Computed values

Within r2SCAN, NaSr3TaO6 in R-3c is found to have a vibrational entropy (50 K) of 18 J/(mol K), a vibrational entropy (100 K) of 72 J/(mol K), a vibrational entropy (200 K) of 178 J/(mol K), a vibrational entropy (298 K) of 263 J/(mol K), a vibrational entropy (600 K) of 437 J/(mol K) and a vibrational entropy (1000 K) of 572 J/(mol K). C in Fd-3m was studied in r2SCAN, where its vibrational entropy (50 K) equals 0.0 J/(mol K), its vibrational entropy (100 K) equals 0.1 J/(mol K), its vibrational entropy (200 K) equals 0.7 J/(mol K), its vibrational entropy (298 K) equals 2.3 J/(mol K), its vibrational entropy (600 K) equals 9.9 J/(mol K) and its vibrational entropy (1000 K) equals 19.5 J/(mol K). In the lab, C (Fd-3m) shows a standard entropy of 0.5829 cal/(mol K) (diamond, 298 K). Within r2SCAN, the copper scandium selenide CuScSe2 in C2/m is found to have a vibrational entropy (50 K) of 15.2 J/(mol K), a vibrational entropy (100 K) of 50.0 J/(mol K), a vibrational entropy (200 K) of 105.2 J/(mol K), a vibrational entropy (298 K) of 142.0 J/(mol K), a vibrational entropy (600 K) of 210.0 J/(mol K) and a vibrational entropy (1000 K) of 260.4 J/(mol K). IrGeP in Pmn2_1 was studied in r2SCAN, where its vibrational entropy (50 K) equals 4.5 J/(mol K), its vibrational entropy (100 K) equals 20.4 J/(mol K), its vibrational entropy (200 K) equals 53.1 J/(mol K), its vibrational entropy (298 K) equals 77.7 J/(mol K), its vibrational entropy (600 K) equals 126.6 J/(mol K) and its vibrational entropy (1000 K) equals 164.1 J/(mol K). Within r2SCAN+U, the gallium molybdenum fluoride GaMoF6 in R-3 is found to have a vibrational entropy (50 K) of 11.2 J/(mol K), a vibrational entropy (100 K) of 44.0 J/(mol K), a vibrational entropy (200 K) of 116.8 J/(mol K), a vibrational entropy (298 K) of 176.8 J/(mol K), a vibrational entropy (600 K) of 301.6 J/(mol K) and a vibrational entropy (1000 K) of 400.0 J/(mol K). ordered Ga0.5Al0.5Sb in R3m was studied in r2SCAN+rVV10, where its vibrational entropy (50 K) equals 10.2 J/(mol K), its vibrational entropy (100 K) equals 26.4 J/(mol K), its vibrational entropy (200 K) equals 52.2 J/(mol K), its vibrational entropy (298 K) equals 70.2 J/(mol K), its vibrational entropy (600 K) equals 103.6 J/(mol K) and its vibrational entropy (1000 K) equals 128.8 J/(mol K). Rb2Zn(H2P2O7)2·2H2O in P-1 was studied in r2SCAN, where its vibrational entropy (50 K) equals 65 J/(mol K), its vibrational entropy (100 K) equals 174 J/(mol K), its vibrational entropy (200 K) equals 360 J/(mol K), its vibrational entropy (298 K) equals 512 J/(mol K), its vibrational entropy (600 K) equals 868 J/(mol K) and its vibrational entropy (1000 K) equals 1190 J/(mol K). Within r2SCAN, Pd2Sn in Pnma is found to have a vibrational entropy (50 K) of 18.6 J/(mol K), a vibrational entropy (100 K) of 50.7 J/(mol K), a vibrational entropy (200 K) of 95.4 J/(mol K), a vibrational entropy (298 K) of 123.9 J/(mol K), a vibrational entropy (600 K) of 175.2 J/(mol K) and a vibrational entropy (1000 K) of 213.3 J/(mol K). Within r2SCAN+rVV10, the zirconium telluride ZrTe4 in P4/mcc is found to have a vibrational entropy (50 K) of 33.5 J/(mol K), a vibrational entropy (100 K) of 89.0 J/(mol K), a vibrational entropy (200 K) of 164.5 J/(mol K), a vibrational entropy (298 K) of 212.0 J/(mol K), a vibrational entropy (600 K) of 298.0 J/(mol K) and a vibrational entropy (1000 K) of 361.0 J/(mol K). Within r2SCAN+rVV10, 2H-SnS2 in P-3m1 is found to have a vibrational entropy (50 K) of 9.0 J/(mol K), a vibrational entropy (100 K) of 26.7 J/(mol K), a vibrational entropy (200 K) of 61.2 J/(mol K), a vibrational entropy (298 K) of 87.0 J/(mol K), a vibrational entropy (600 K) of 136.5 J/(mol K) and a vibrational entropy (1000 K) of 174.0 J/(mol K). Experimentally, it has a standard entropy of 87.5 J/(mol K) (298 K). the indium vanadium oxide InV2O6 in P-1 was studied in r2SCAN+U, where its vibrational entropy (50 K) equals 9.0 J/(mol K), its vibrational entropy (100 K) equals 36.0 J/(mol K), its vibrational entropy (200 K) equals 102.6 J/(mol K), its vibrational entropy (298 K) equals 161.1 J/(mol K), its vibrational entropy (600 K) equals 292.5 J/(mol K) and its vibrational entropy (1000 K) equals 401.4 J/(mol K). Rb2TiBr6 in Fm-3m was studied in r2SCAN+rVV10, where its vibrational entropy (50 K) equals 99.0 J/(mol K), its vibrational entropy (100 K) equals 207.0 J/(mol K), its vibrational entropy (200 K) equals 344.7 J/(mol K), its vibrational entropy (298 K) equals 430.2 J/(mol K), its vibrational entropy (600 K) equals 585.0 J/(mol K) and its vibrational entropy (1000 K) equals 699.3 J/(mol K). Ba2SeS in Pmmn was studied in r2SCAN+rVV10, where its vibrational entropy (50 K) equals 25.6 J/(mol K), its vibrational entropy (100 K) equals 69.6 J/(mol K), its vibrational entropy (200 K) equals 130.4 J/(mol K), its vibrational entropy (298 K) equals 168.4 J/(mol K), its vibrational entropy (600 K) equals 237.2 J/(mol K) and its vibrational entropy (1000 K) equals 288.0 J/(mol K). Within r2SCAN+rVV10, the cesium vanadium sulfide CsVS2 in C2/c is found to have a vibrational entropy (50 K) of 25.6 J/(mol K), a vibrational entropy (100 K) of 58.4 J/(mol K), a vibrational entropy (200 K) of 106.8 J/(mol K), a vibrational entropy (298 K) of 140.4 J/(mol K), a vibrational entropy (600 K) of 206.0 J/(mol K) and a vibrational entropy (1000 K) of 256.0 J/(mol K). Within r2SCAN, the calcium gadolinium oxide CaGd2O4 in Fd-3m is found to have a vibrational entropy (50 K) of 12.6 J/(mol K), a vibrational entropy (100 K) of 43.4 J/(mol K), a vibrational entropy (200 K) of 109.2 J/(mol K), a vibrational entropy (298 K) of 163.1 J/(mol K), a vibrational entropy (600 K) of 274.4 J/(mol K) and a vibrational entropy (1000 K) of 361.2 J/(mol K). Within r2SCAN+U, V3OF5 in C2/m is found to have a vibrational entropy (50 K) of 8.1 J/(mol K), a vibrational entropy (100 K) of 40.5 J/(mol K), a vibrational entropy (200 K) of 118.8 J/(mol K), a vibrational entropy (298 K) of 186.3 J/(mol K), a vibrational entropy (600 K) of 327.6 J/(mol K) and a vibrational entropy (1000 K) of 438.3 J/(mol K). half-Heusler LaPdBi was studied in r2SCAN+rVV10, where its vibrational entropy (50 K) equals 23.1 J/(mol K), its vibrational entropy (100 K) equals 60.3 J/(mol K), its vibrational entropy (200 K) equals 107.7 J/(mol K), its vibrational entropy (298 K) equals 136.5 J/(mol K), its vibrational entropy (600 K) equals 188.4 J/(mol K) and its vibrational entropy (1000 K) equals 226.5 J/(mol K). ordered Mg2.5Zn0.5N2 in Pmmn was studied in r2SCAN, where its vibrational entropy (50 K) equals 3.0 J/(mol K), its vibrational entropy (100 K) equals 15.5 J/(mol K), its vibrational entropy (200 K) equals 51.0 J/(mol K), its vibrational entropy (298 K) equals 84.5 J/(mol K), its vibrational entropy (600 K) equals 159.5 J/(mol K) and its vibrational entropy (1000 K) equals 220.5 J/(mol K). Within r2SCAN, La3Ta2N6 in I4/mmm is found to have a vibrational entropy (50 K) of 24 J/(mol K), a vibrational entropy (100 K) of 84 J/(mol K), a vibrational entropy (200 K) of 189 J/(mol K), a vibrational entropy (298 K) of 272 J/(mol K), a vibrational entropy (600 K) of 442 J/(mol K) and a vibrational entropy (1000 K) of 576 J/(mol K). the Y-Mg-Ag compound YMgAg in P-62m was studied in r2SCAN, where its vibrational entropy (50 K) equals 16.2 J/(mol K), its vibrational entropy (100 K) equals 45.9 J/(mol K), its vibrational entropy (200 K) equals 89.1 J/(mol K), its vibrational entropy (298 K) equals 117.0 J/(mol K), its vibrational entropy (600 K) equals 168.3 J/(mol K) and its vibrational entropy (1000 K) equals 206.1 J/(mol K). Within r2SCAN+U, Ag2NiPdO4 in P2/m is found to have a vibrational entropy (50 K) of 17.6 J/(mol K), a vibrational entropy (100 K) of 53.6 J/(mol K), a vibrational entropy (200 K) of 120.8 J/(mol K), a vibrational entropy (298 K) of 178.4 J/(mol K), a vibrational entropy (600 K) of 300.0 J/(mol K) and a vibrational entropy (1000 K) of 397.6 J/(mol K). C6H15BrN3NaO3 in P31c was studied in r2SCAN+rVV10, where its vibrational entropy (50 K) equals 29 J/(mol K), its vibrational entropy (100 K) equals 84 J/(mol K), its vibrational entropy (200 K) equals 191 J/(mol K), its vibrational entropy (298 K) equals 287 J/(mol K), its vibrational entropy (600 K) equals 534 J/(mol K) and its vibrational entropy (1000 K) equals 786 J/(mol K). Within r2SCAN, ordered Ge0.5Si0.5O2 in I-4 is found to have a vibrational entropy (50 K) of 4.2 J/(mol K), a vibrational entropy (100 K) of 13.2 J/(mol K), a vibrational entropy (200 K) of 32.1 J/(mol K), a vibrational entropy (298 K) of 48.9 J/(mol K), a vibrational entropy (600 K) of 88.8 J/(mol K) and a vibrational entropy (1000 K) of 123.3 J/(mol K). Within r2SCAN, LiTaO2 in P63/mmc is found to have a vibrational entropy (50 K) of 2.0 J/(mol K), a vibrational entropy (100 K) of 10.4 J/(mol K), a vibrational entropy (200 K) of 36.8 J/(mol K), a vibrational entropy (298 K) of 63.6 J/(mol K), a vibrational entropy (600 K) of 123.2 J/(mol K) and a vibrational entropy (1000 K) of 171.6 J/(mol K).